r²SCAN predicts that rhombohedral Zn₇Au₆ in R3̄m has an energy above the convex hull of 85 meV per atom, a cohesive energy Ec of 2.51 eV per atom, an electronic DOS g(EF) of 0.24 per eV per atom, a Sommerfeld parameter γ from the bare DOS at EF of 7.3 mJ/(mol K²), a calculated density of 13.41 g/cm3 and a spin-orbit-corrected formation energy per atom of -0.141 eV per atom.
r²SCAN predicts that tetragonal AgPd₄Ca₅ in P4/mmm has an energy above the convex hull of 20 meV per atom, a cohesive energy Ec of 3.56 eV per atom, an electronic DOS g(EF) of 0.31 per eV per atom, a Sommerfeld parameter γ from the bare DOS at EF of 7.4 mJ/(mol K²) and a calculated density of 5.49 g/cm3.
r²SCAN predicts that TaIr4Al3 in P4/mmm has an energy above the convex hull of 0.0 meV per atom, a cohesive energy Ec of 6.89 eV per atom, an electronic DOS g(EF) of 0.21 per eV per atom, a Sommerfeld parameter γ from the bare DOS at EF of 3.92 mJ/(mol K²), a calculated density of 15.3 g/cm3 and a spin-orbit-corrected formation energy per atom of -0.960 eV per atom.
r²SCAN predicts that cubic SnRhTcHf in F4̄3m has an energy above the convex hull of 0.0 meV per atom, a cohesive energy Ec of 5.98 eV per atom, an electronic DOS g(EF) of 0.04 per eV per atom, a Sommerfeld parameter γ from the bare DOS at EF of 0.36 mJ/(mol K²), a calculated density of 12.37 g/cm3 and a spin-orbit-corrected formation energy per atom of -0.649 eV per atom.
r²SCAN predicts that Sr2EuPtO6 in P21/c has an energy above the convex hull of 0.0 meV per atom, a cohesive energy Ec of 5.14 eV per atom, an electronic DOS g(EF) of 0.50 per eV per atom, a Sommerfeld parameter γ from the bare DOS at EF of 11.8 mJ/(mol K²), a calculated density of 7.30 g/cm3 and a spin-orbit-corrected formation energy per atom of -2.320 eV per atom.
r²SCAN gives trigonal W₄V₂Nb₃ in P3̄m1 an energy above the convex hull of 65 meV per atom, a cohesive energy Ec of 6.73 eV per atom, an electronic DOS g(EF) of 0.83 per eV per atom, a Sommerfeld parameter γ from the bare DOS at EF of 17.73 mJ/(mol K²), a calculated density of 12.96 g/cm3 and a spin-orbit-corrected formation energy per atom of 0.001 eV per atom.
r²SCAN+rVV10 predicts that monoclinic Bi₂Sn₆Sr in C2/m has an energy above the convex hull of 74 meV per atom, a cohesive energy Ec of 3.26 eV per atom, an electronic DOS g(EF) of 0.33 per eV per atom, a Sommerfeld parameter γ from the bare DOS at EF of 6.93 mJ/(mol K²), a calculated density of 7.39 g/cm3 and a spin-orbit-corrected formation energy per atom of -0.165 eV per atom.
r²SCAN predicts that cubic Pd₂₁Y₂Si₆ in Fm3̄m has an energy above the convex hull of 1 meV per atom, a cohesive energy Ec of 4.95 eV per atom, an electronic DOS g(EF) of 0.47 per eV per atom, a Sommerfeld parameter γ from the bare DOS at EF of 31.9 mJ/(mol K²) and a calculated density of 9.57 g/cm3.
r²SCAN gives CaPtSn2 in P21/m an energy above the convex hull of 43 meV per atom, a cohesive energy Ec of 4.30 eV per atom, an electronic DOS g(EF) of 0.39 per eV per atom, a Sommerfeld parameter γ from the bare DOS at EF of 3.68 mJ/(mol K²), a calculated density of 7.94 g/cm3 and a spin-orbit-corrected formation energy per atom of -0.718 eV per atom.
r²SCAN predicts that orthorhombic Pd₇Te₄ in P2₁2₁2 has an energy above the convex hull of 77 meV per atom, a cohesive energy Ec of 3.73 eV per atom, an electronic DOS g(EF) of 0.45 per eV per atom, a Sommerfeld parameter γ from the bare DOS at EF of 11.8 mJ/(mol K²), a calculated density of 9.54 g/cm3 and a spin-orbit-corrected formation energy per atom of -0.281 eV per atom.
r²SCAN predicts that orthorhombic V₄Sc₂Si₅ in Ibam has an energy above the convex hull of 14 meV per atom, a cohesive energy Ec of 5.28 eV per atom, an electronic DOS g(EF) of 0.23 per eV per atom, a Sommerfeld parameter γ from the bare DOS at EF of 5.9 mJ/(mol K²) and a calculated density of 4.56 g/cm3.
r²SCAN predicts that orthorhombic AlAu₃Sr₂ in Fmmm has an energy above the convex hull of 62 meV per atom, a cohesive energy Ec of 3.62 eV per atom, an electronic DOS g(EF) of 0.56 per eV per atom, a Sommerfeld parameter γ from the bare DOS at EF of 7.98 mJ/(mol K²), a calculated density of 8.54 g/cm3 and a spin-orbit-corrected formation energy per atom of -0.727 eV per atom.